DFT results

compound, symmetry, functional, result, experiment
La₂YMg, P4/mmm, r2SCAN, maximum sphere-projected spin moment 0.28 Bohr magnetons, -
Ti₂VO₂(PO₄)₂, P2₁/c, r2SCAN+U, maximum sphere-projected spin moment 2.13 Bohr magnetons; average spin splitting in the highest 1 eV of occupied states 0.003 eV; splitting between spin-up and spin-down bands averaged over the bottom 1 eV of empty states 0.016 eV; energy of the lowest competing magnetic order relative to the lowest altermagnetic order 0.0 meV per magnetic atom, -
KVS2, C2/c, r2SCAN+rVV10, maximum sphere-projected spin moment 1.41 Bohr magnetons, -
plutonium monoantimonide, P4/mmm, r2SCAN+rVV10, maximum sphere-projected spin moment 5.25 Bohr magnetons, PuSb (Fm-3m): ordered moment = 0.63 μB (for Pu)